Zn3CdSTe3 (Pmm2, No. 25) / DFT-PBE / unit cell volume 227.3 Å³ / number of atoms in the cell 8